Calculated properties

- SnGe6Te8 [R-3, rhombohedral]: r2SCAN+rVV10 electron affinity E_EA of the free-standing monolayer 4.95 eV, vertical distance between the top and bottom atoms of a layer 3.33 Å, relaxation strain of the exfoliated layer -0.7 %, d_interlayer (bulk) 5.65 Å, shortest distance between atoms in adjacent layers 3.79 Å
- PdPTe [Pbcn, orthorhombic]: r2SCAN+rVV10 electron affinity E_EA of the free-standing monolayer 4.45 eV, vertical distance between the top and bottom atoms of a layer 4.56 Å, d_interlayer (bulk) 7.09 Å, shortest distance between atoms in adjacent layers 3.53 Å